First-principles data

monoclinic CaZn₂Cl₆ (C2/m) / r2SCAN+rVV10 / electron mass within layers 0.49 m_e / electron density of states mass 0.54 m_e / effective density of conduction states at 300 K 9.9e+18 per cm³ / distance to the next conduction band 0.62 eV / hole mass 2.7 m_e / hole mass within layers 1.9 m_e
monoclinic C₄H₆DyFO₆ (C2/m) / r2SCAN+rVV10 / electron mass within layers 1.3 m_e / electron density of states mass 1.9 m_e / effective density of conduction states at 300 K 6.7e+19 per cm³ / distance to the next conduction band 0.12 eV / hole mass 9.2 m_e / hole mass within layers 8.9 m_e